Calculated properties

Task: estimate the r²SCAN result for a neutral oxygen vacancy (VO) in Ta8Ir8Sr15NaO48 (P1, triclinic) (O-rich).
Answer: energy of formation 3.67 eV

Task: estimate the GGA-PBEsol result for a neutral lanthanum vacancy (VLa) in AuLa2Sb4 (P-4m2, tetragonal) (La-rich).
Answer: energy of formation 4.93 eV

Task: estimate the r2SCAN+rVV10 result for a neutral copper vacancy (VCu) in Be6Cu2Pd (Imma, orthorhombic) (Cu-rich).
Answer: energy of formation 2.24 eV

Q: What does MACE-MPA-0 (machine-learned potential) give for a neutral palladium vacancy (VPd) in AuPdO2 (P6_3/mmc, hexagonal) (32-atom supercell, referenced to the pure elements)?
A: The energy of formation is 0.82 eV.

Task: estimate the r2SCAN+D3(BJ) result for a neutral hafnium interstitial (Hf_i) in Pt2Ta2HfS10 (P-1, triclinic) (30-atom supercell, referenced to the pure elements).
Answer: energy of formation -2.79 eV

Q: What does r²SCAN give for a neutral magnesium vacancy (VMg) in SnAgMg (I4/mmm, tetragonal) (30-atom supercell, referenced to the pure elements) (remark: doubtful)?
A: The energy of formation is 0.87 eV.

Q: What does r²SCAN give for a neutral S vacancy in YPS (Pnma) (site 4c at 0.49 0.25 0.69, S-rich)?
A: The energy of formation is 3.66 eV.

Task: estimate the r²SCAN result for a neutral strontium vacancy (VSr) in GaPt2SrGe (P4/nmm, tetragonal) (30-atom supercell, referenced to the pure elements).
Answer: energy of formation 3.61 eV

Task: estimate the r2SCAN+rVV10 result for a neutral sulfur vacancy (VS) in β-tin(II) sulfide (S-rich) (remark: Another defect let the crystal relax to a form that is 8 meV per atom lower, so the crystal is unstable at 0 K, and these numbers are for the undistorted form).
Answer: energy of formation 2.31 eV

Q: What does HSE give for a neutral sulfur vacancy (VS) (3-fold site) in Cd5PbS2Se4 (Cm, monoclinic) (36-atom supercell, referenced to the pure elements)?
A: The energy of formation is 2.56 eV.

Q: What does GGA-PBEsol give for a neutral phosphorus vacancy (VP) in Be2MgP2 (P-3m1, trigonal) (45-atom supercell, referenced to the pure elements)?
A: The energy of formation is 3.62 eV.

Task: estimate the r2SCAN+U result for a neutral iron vacancy (VFe) in FeTi2O10P2 (P2_1/c, monoclinic) (Fe-rich).
Answer: energy of formation 2.71 eV

Task: estimate the r2SCAN+SOC result for a neutral ruthenium-on-tantalum antisite defect (RuTa) in PdPtRuTa (Pmmm, orthorhombic) (32-atom supercell, referenced to the pure elements) (remark: doubtful: it includes the strain energy of another functional's geometry).
Answer: energy of formation 3.54 eV

Task: estimate the HSE result for a neutral sulfur-on-selenium antisite defect (SSe) (site 1 of 3) in Hg2Cd2SSe3 (P3m1, trigonal) (32-atom supercell, referenced to the pure elements) (remark: doubtful: it includes the strain energy of another functional's geometry).
Answer: energy of formation 0.02 eV

Q: What does GGA-PBEsol give for a neutral germanium-on-aluminum antisite defect (GeAl) in SnAl3IrY3Ge (P3, trigonal) (27-atom supercell, referenced to the pure elements)?
A: The energy of formation is 0.66 eV.

Task: estimate the HSE result for the neutral oxygen interstitial (O_i) in AlCoTa4 (P4/mcc, tetragonal) (24-atom supercell, referenced to the pure elements) (remark: doubtful: it includes the strain energy of another functional's geometry).
Answer: energy of formation -2.47 eV

Task: estimate the r2SCAN+rVV10 result for a neutral aluminum vacancy (VAl) in defect chalcopyrite zinc aluminum telluride (2c site (0, 0.5, 0.25), under Al-rich conditions).
Answer: energy of formation 2.80 eV

Task: estimate the r2SCAN+rVV10 result for a neutral tellurium vacancy (VTe) in alpha-manganese(II) telluride (Te-rich).
Answer: energy of formation 3.33 eV

Q: What does r²SCAN give for a neutral silicon vacancy (VSi) in BaSi7N10 (Pc, monoclinic) (Wyckoff 2a, (x, y, z) = (0.42, 0.03, 0.34), Si-rich chemical potentials)?
A: The energy of formation is 9.76 eV.

Task: estimate the revTPSS result for a neutral silicon vacancy (VSi) (next to 3 C) in Si7C4Ge3 (R3, rhombohedral) (42-atom supercell, referenced to the pure elements) (remark: doubtful: it includes the strain energy of another functional's geometry).
Answer: energy of formation 2.53 eV

Task: estimate the r2SCAN+rVV10 result for a neutral yttrium-on-nickel antisite defect (YNi) (next to 12 Ni, 1 Si and 1 Y) in Ni11YSi (C2/m, monoclinic) (26-atom supercell, referenced to the pure elements) (remark: doubtful: it includes the strain energy of another functional's geometry).
Answer: energy of formation -0.60 eV

Task: estimate the r²SCAN result for a neutral H interstitial in Ca2AgIn5 (I4/mmm) (32-atom cell, from the pure elements) (remark: doubtful: a reported test of magnetic order or of stability may not show what is said of it).
Answer: energy of formation 0.06 eV

Task: estimate the PET-OMat-S+D3(BJ) (machine-learned potential) result for a neutral zinc vacancy (VZn) (site 5 of 5) in Zn5Cd2BeTe8 (R3m, rhombohedral) (48-atom supercell, referenced to the pure elements).
Answer: energy of formation 1.87 eV

Task: estimate the HSE result for a neutral He interstitial in Ti3WAl2 (P4/mmm) (24-atom cell, from the pure elements) (remark: doubtful: it includes the strain energy of another functional's geometry).
Answer: energy of formation 3.67 eV

Task: estimate the r²SCAN result for a neutral O vacancy in CaMg3(CO3)4 (R32) (site 18f at 0.01 0.21 0.18, O-rich).
Answer: energy of formation 5.04 eV

Q: What does HSE give for a neutral hafnium vacancy (VHf) (site 1 of 2) in AlHf4C2Te (P-6m2, hexagonal) (32-atom supercell, referenced to the pure elements) (remark: doubtful: it includes the strain energy of another functional's geometry)?
A: The energy of formation is 3.91 eV.

Task: estimate the r²SCAN result for a neutral vanadium-on-rhodium antisite defect in RhV3Hf2 (R-3m, rhombohedral) (24-atom supercell, referenced to the pure elements).
Answer: energy of formation 2.01 eV

Task: estimate the r²SCAN result for a neutral titanium vacancy (VTi) in Zn3Ti3N (Fd-3m, cubic) (Ti-rich).
Answer: energy of formation 3.11 eV

Q: What does r²SCAN give for a neutral Ru vacancy in CaRu4Sn6 (I-42m) (Ru-rich)?
A: The energy of formation is 0.54 eV.

Task: estimate the DFT-LDA result for a neutral molybdenum vacancy (VMo) in Mo2LaRbO8 (P4/nnc, tetragonal) (24-atom supercell, referenced to the pure elements) (remark: doubtful: it includes the strain energy of another functional's geometry).
Answer: energy of formation 11.76 eV